First-principles data

Formula & Symmetry & Functional & Cell volume (hexagonal axes, 30 atoms) [Å³] \\
\hline
GaIn$_{4}$As$_{3}$Sb$_{2}$ & #160 & PET-OMAD-S (machine-learned potential) & 889.7 \\